Simulation summary

Compound; Space group; Case; Functional; Bulk modulus [GPa]; observed
CaPt4Si2; P4_2/mnm; -; DFT-r2SCAN; 183; -
fluorite-type AuGa2; -; -; PBE+D3; 80; -
Zn2ScSn; P4/mmm; -; PET-OMat-S (machine-learned potential); 65; -
Ta2Nb4C3; P-3m1; -; PET-OMAD-S (machine-learned potential); 202; -
KCu3SSe; P3m1; -; PET-OMAD-S (machine-learned potential); 17; -
ZrTiSn; P-62m; -; DFT-r2SCAN; 118; -
Ag2CO3; P2_1/m; -; DFT-r2SCAN; 65; -
TiReC2; P6_3/mmc; -; DFT-r2SCAN; 332; -
Ti2Co2Pt; P4/mbm; -; DFT-r2SCAN; 190; -
RhPdIn2; P4/mmm; started as P4/mmm (form 1); HISS; 158; -
Ca3Al2Si3O12; Ia-3d; -; BLYP; 147; bulk modulus = 167.8 GPa (grossular garnet, 298 K, adiabatic, near end-member composition, resonance)
CaLaPt10; Pmmm; -; DFT-r2SCAN; 190; -
perovskite CaNbO3; -; -; DFT-r2SCAN; 179; -
Hf2Pd2InBi; I-42d; -; DFT-r2SCAN; 123; -
Sr3Au2Ga4; C2/m; -; DFT-r2SCAN; 39; -
LaCo2GeB; I4mm; -; DFT-r2SCAN; 121; -